Computed values

Formula  Space group  Functional  Result
MgZrSn  P4/nmm  r²SCAN  states at Fermi level with spin-orbit coupling 0.42 per eV per atom
Ta6Fe5Co  Immm  r²SCAN  states at Fermi level with spin-orbit coupling 0.58 per eV per atom; cohesive energy with spin-orbit coupling 6.15 eV/atom
Mn2Pd2Au3  C2/m  r²SCAN  states at Fermi level with spin-orbit coupling 0.28 per eV per atom
Y2HfN3  P-3m1  r²SCAN  states at Fermi level with spin-orbit coupling 0.18 per eV per atom; cohesive energy with spin-orbit coupling 6.73 eV/atom
ScPdPt6  P4/mmm  r²SCAN  states at Fermi level with spin-orbit coupling 1.07 per eV per atom
MgZrCoPt  F-43m  r²SCAN  states at Fermi level with spin-orbit coupling 0.34 per eV per atom; cohesive energy with spin-orbit coupling 4.92 eV/atom
Sc4CoPt2  R-3m  r²SCAN  states at Fermi level with spin-orbit coupling 0.42 per eV per atom; cohesive energy with spin-orbit coupling 5.33 eV/atom
SrAu2Ga2  P4/nmm  r²SCAN  states at Fermi level with spin-orbit coupling 0.41 per eV per atom
MgZrAuIn  Pmmm  r²SCAN  states at Fermi level with spin-orbit coupling 0.53 per eV per atom
SrCu2Sb2  I4/mmm  r²SCAN  states at Fermi level with spin-orbit coupling 0.35 per eV per atom
W2Fe5AlB2  P4/mbm  r²SCAN  states at Fermi level with spin-orbit coupling 0.34 per eV per atom; cohesive energy with spin-orbit coupling 5.55 eV/atom
MgTiCoPt  F-43m  r²SCAN  states at Fermi level with spin-orbit coupling 0.35 per eV per atom; cohesive energy with spin-orbit coupling 4.65 eV/atom
Sr2Pd4AgBi3  P-4m2  r2SCAN+rVV10  states at Fermi level with spin-orbit coupling 0.43 per eV per atom
HfIrZn11  C2/m  r²SCAN  states at Fermi level with spin-orbit coupling 0.28 per eV per atom; cohesive energy with spin-orbit coupling 2.36 eV/atom
MnIrSi  P-62m  r²SCAN  states at Fermi level with spin-orbit coupling 0.26 per eV per atom; cohesive energy with spin-orbit coupling 5.42 eV/atom
La4ZnTe3  Cmmm  r2SCAN+rVV10  states at Fermi level with spin-orbit coupling 0.49 per eV per atom
Gd3Os4Ge13  Pm-3n  r²SCAN  states at Fermi level with spin-orbit coupling 0.38 per eV per atom
BaCuSn2S4  Cmcm  r²SCAN  states at Fermi level with spin-orbit coupling 0.28 per eV per atom
Pd5PtBi2  Pbam  r²SCAN  states at Fermi level with spin-orbit coupling 0.87 per eV per atom
NdPdSb  P6_3/mmc  r²SCAN  states at Fermi level with spin-orbit coupling 0.33 per eV per atom
La2PtSi3  Fmmm  r²SCAN  states at Fermi level with spin-orbit coupling 0.61 per eV per atom; cohesive energy with spin-orbit coupling 5.56 eV/atom
BaRh3Sn2  P6/mmm  r²SCAN  states at Fermi level with spin-orbit coupling 0.35 per eV per atom
Ba2Au6InAl  C2/m  r²SCAN  states at Fermi level with spin-orbit coupling 0.36 per eV per atom
PuSi2  I41/amd  r²SCAN  states at Fermi level with spin-orbit coupling 0.96 per eV per atom
HfVSn  P4/nmm  r²SCAN  states at Fermi level with spin-orbit coupling 0.47 per eV per atom
Sc3HfIr12  P4/mmm  r²SCAN  states at Fermi level with spin-orbit coupling 1.08 per eV per atom; cohesive energy with spin-orbit coupling 6.62 eV/atom
ScPd4Au3  I4/mmm  r²SCAN  states at Fermi level with spin-orbit coupling 0.26 per eV per atom
CaLa2Rh4Sn3  P-4m2  r²SCAN  states at Fermi level with spin-orbit coupling 0.66 per eV per atom
Ba3In4Sn7  C2/m  r²SCAN  states at Fermi level with spin-orbit coupling 0.37 per eV per atom
Ca2RhIr2  Immm  r²SCAN  states at Fermi level with spin-orbit coupling 0.46 per eV per atom; cohesive energy with spin-orbit coupling 4.87 eV/atom
Ir3Zn2  R-3m  r²SCAN  states at Fermi level with spin-orbit coupling 0.39 per eV per atom; cohesive energy with spin-orbit coupling 4.57 eV/atom
TiPdSn  P6_3/mmc  r²SCAN  states at Fermi level with spin-orbit coupling 0.56 per eV per atom